Simulation summary

Fe5MnCoNi5 (Cm) | PET-OMat-S (machine-learned potential) | cell volume (Z = 2) 270.0 Å³ | volume per atom 11.25 Å³
NaMnP (P4/nmm) | PET-OMat-S (machine-learned potential) | unit cell volume 100.3 Å³ | number of formula units Z 2
SiGe (Fm-3m) | GGA-PBEsol | unit cell volume 138.7 Å³ | number of formula units Z 4 | volume per atom 17.33 Å³
W2MoS4Se2 (P-6m2) | HSE06+D3(BJ) | unit cell volume 161.7 Å³ | number of atoms in the cell 9 | volume per atom 17.96 Å³
NbP (P-6m2) | GGA-PBE | volume of the unit cell (Z = 1) 32.05 Å³
Ba2H2BrI (P4mm) | PET-MAD-S 1.6+D3(BJ) (machine-learned potential) | conventional cell volume 161.1 Å³ | number of atoms in the cell 6
SiSe2 (Pa-3) | rev-vdW-DF2 | conventional cell volume (Z = 4) 238.2 Å³ | volume per atom 19.85 Å³
rock-salt LaS (Fm-3m) | PET-OMat-S (machine-learned potential) | unit cell volume (8 atoms) 203.2 Å³ | volume per atom 25.39 Å³
GaB (P-1) | r2SCAN meta-GGA | conventional cell volume 304.8 Å³ | number of atoms in the cell 24
Cu3AgCd2Si2S4Te4 (C2) | GGA-PBEsol | volume of the unit cell (Z = 2) 750.8 Å³
Sn2Pb2CGe3 (R3m) | PET-OMat-S (machine-learned potential) | unit cell volume (hexagonal axes) 677.1 Å³ | number of atoms in the cell 24 | volume per atom 28.21 Å³
V6Ir3Rh (Amm2) | r2SCAN meta-GGA | cell volume (20 atoms) 272.7 Å³ | volume per atom 13.63 Å³
Be2GeSiAs2P2 (P1) | MACE-MPA-0+D3(BJ) (machine-learned potential) | unit cell volume 142.3 Å³ | number of formula units Z 1 | volume per atom 17.78 Å³
Hg2SnF6 (P-1) | r2SCAN+rVV10 | unit cell volume (9 atoms) 143.6 Å³ | volume per atom 15.96 Å³
Fe5B2P (I4/mcm) | r2SCAN meta-GGA | volume of the unit cell 309.8 Å³ | number of atoms in the cell 32
CeYRh2P2 (Pc) | PET-OMat-S (machine-learned potential) | unit cell volume 228.0 Å³ | number of formula units Z 2
SiGe7 (P-43m) | GGA-PBEsol | unit cell volume 180.5 Å³ | number of formula units Z 1
Ba4AgIn (P4/mmm) | PET-OMat-S (machine-learned potential) | cell volume 277.8 Å³ | number of formula units Z 1 | volume per atom 46.30 Å³
MnCoZn4 (P4/mmm) | GGA-PBEsol | unit-cell volume (6 atoms) 75.36 Å³ | volume per atom 12.56 Å³
Ag2HgSiS4 (I-42m) | HSE06 hybrid DFT | unit-cell volume 361.5 Å³ | number of formula units Z 2
antifluorite Na2S (Fm-3m) | N12 | cell volume V 270.5 Å³ | number of formula units Z 4 | volume per atom 22.54 Å³
AlCoIrNi (Pmmm) | HISS (remark: doubtful: it relaxed to a cell whose proportions differ from the given one's by over 8%) | volume of the unit cell (Z = 1) 51.38 Å³
Fe2CoNi (P4/mmm) | r2SCAN meta-GGA | volume of the conventional unit cell (4 atoms) 45.72 Å³ | volume per atom 11.43 Å³
CuZnAl (F-43m) | r2SCAN meta-GGA | volume of the unit cell 185.8 Å³ | number of formula units Z 4
BaRu2P2 (I4/mmm) | r2SCAN meta-GGA | cell volume (10 atoms) 199.3 Å³
zinc-blende HgTe | GGA-PBEsol | cell volume (Z = 4) 275.8 Å³ | volume per atom 34.47 Å³
RbTlZn2P2 (P-3m1) | MS-B86bl | volume of the unit cell 152.7 Å³ | number of formula units Z 1 | volume per atom 25.45 Å³
GdPd2Al3 (P6/mmm) | r2SCAN meta-GGA | volume of the conventional unit cell 105.7 Å³ | number of formula units Z 1 | volume per atom 17.62 Å³
TaCrPt6 (P-6m2) | r2SCAN meta-GGA | unit cell volume (Z = 1) 122.2 Å³
CsRb2BiV2O8 (P-3m1) | r2SCAN meta-GGA | unit cell volume (Z = 1) 257.7 Å³
NbNi (P4/nmm) | PET-OMat-S (machine-learned potential) | volume of the conventional unit cell 58.78 Å³ | number of formula units Z 2 | volume per atom 14.70 Å³
YTaN (P4/nmm) | r2SCAN meta-GGA | unit cell volume (Z = 2) 97.86 Å³